| Formula | Space group | Case | Theory | Remark | Result |
|---|---|---|---|---|---|
| double perovskite Ca$_2$ScSbO$_6$ | - | electron transport | r2SCAN+SOC | - | Seebeck coefficient at 600 K and a carrier concentration of 1e+18 cm⁻³ -615 μV/K; Seebeck coefficient at 600 K and a carrier concentration of 1e+19 cm⁻³ -419 μV/K; Seebeck coefficient at 600 K and a carrier concentration of 1e+20 cm⁻³ -238 μV/K; Seebeck coefficient at 600 K and a carrier concentration of 1e+21 cm⁻³ -98 μV/K |
| cubic ordered Mg$_{0.125}$Cd$_{0.875}$Te | #216 | electron transport | HSE06+SOC | - | Seebeck coefficient at 600 K and a carrier concentration of 1e+18 cm⁻³ -307 μV/K; Seebeck coefficient at 600 K and a carrier concentration of 1e+19 cm⁻³ -133 μV/K |
| calcite-type ScBO3 | R-3c | holes | HSE06+SOC | - | Seebeck coefficient at 600 K and a carrier concentration of 1e+18 cm⁻³ 867 μV/K; Seebeck coefficient at 600 K and a carrier concentration of 1e+19 cm⁻³ 669 μV/K; Seebeck coefficient at 600 K and a carrier concentration of 1e+20 cm⁻³ 470 μV/K; Seebeck coefficient at 600 K and a carrier concentration of 1e+21 cm⁻³ 274 μV/K |
| hexagonal NaPO$_3$NH$_3$ | #173 | p-type carriers | HSE06+SOC | The holes are so heavy that they may hop rather than move in bands, which the calculation assumes | Seebeck coefficient at 600 K and a carrier concentration of 1e+18 cm⁻³ 834 μV/K; Seebeck coefficient at 600 K and a carrier concentration of 1e+19 cm⁻³ 635 μV/K; Seebeck coefficient at 600 K and a carrier concentration of 1e+20 cm⁻³ 437 μV/K; Seebeck coefficient at 600 K and a carrier concentration of 1e+21 cm⁻³ 237 μV/K |
| monoclinic BaSrTiSe$_4$ | #11 | electron transport | r2SCAN+SOC | - | Seebeck coefficient at 600 K and a carrier concentration of 1e+18 cm⁻³ -669 μV/K; Seebeck coefficient at 600 K and a carrier concentration of 1e+19 cm⁻³ -471 μV/K; Seebeck coefficient at 600 K and a carrier concentration of 1e+20 cm⁻³ -274 μV/K; Seebeck coefficient at 600 K and a carrier concentration of 1e+21 cm⁻³ -93 μV/K |
| CsMgF3 | Pm-3m | electrons | HSE06+SOC | - | Seebeck coefficient at 600 K and a carrier concentration of 1e+18 cm⁻³ -477 μV/K; Seebeck coefficient at 600 K and a carrier concentration of 1e+19 cm⁻³ -282 μV/K; Seebeck coefficient at 600 K and a carrier concentration of 1e+20 cm⁻³ -112 μV/K |
| rhombohedral AgInS$_2$ | #166 | p-type carriers | r2SCAN+SOC | The undoped crystal's own electrons and holes change the coefficient by 10 μV/K or more up to 10¹⁹ per cm³ at 600 K and up to 10²⁰ at 900 K, and the second set's often at heavier doping and lower temperature too. Those values, of which some even have their sign reversed, hang on the gap, and on giving electrons and holes the same relaxation time. r2SCAN usually makes a gap too narrow. HSE06 gives these bands a gap of 0.90 eV | Seebeck coefficient at 600 K and a carrier concentration of 1e+18 cm⁻³ 29 μV/K; Seebeck coefficient at 600 K and a carrier concentration of 1e+19 cm⁻³ 339 μV/K; Seebeck coefficient at 600 K and a carrier concentration of 1e+20 cm⁻³ 349 μV/K; Seebeck coefficient at 600 K and a carrier concentration of 1e+21 cm⁻³ 160 μV/K |
| rhombohedral K$_2$Sn(NH$_2$)$_6$ | #148 | p-type carriers | r2SCAN+SOC | The holes are so heavy that they may hop rather than move in bands, which the calculation assumes | Seebeck coefficient at 600 K and a carrier concentration of 1e+18 cm⁻³ 816 μV/K; Seebeck coefficient at 600 K and a carrier concentration of 1e+19 cm⁻³ 617 μV/K; Seebeck coefficient at 600 K and a carrier concentration of 1e+20 cm⁻³ 419 μV/K; Seebeck coefficient at 600 K and a carrier concentration of 1e+21 cm⁻³ 217 μV/K |